AMSET without the carriers' screening of phonons (r²SCAN's bands fitted to HSE06's, with spin-orbit coupling) predicts that hexagonal Bi2SnMg4Ca (space group P63/mmc) has a relative contribution of polar optical phonons to electron scattering in the pure crystal at 900 K of 91 %, an AMSET peak σS² along the most favourable axis divided by σS² along the least favourable axis at equal n-type doping and 900 K of 2.4, an AMSET power factor at 900 K and optimal electron doping along the most favourable axis of 48.8 μW/(cm K²), an AMSET n-type conductivity at 900 K for n = 10¹⁹ cm⁻³ of 94 S/cm and an AMSET carrier mobility at an n-type doping level of 10¹⁹ cm⁻³ and T = 900 K of 43 cm²/(V s).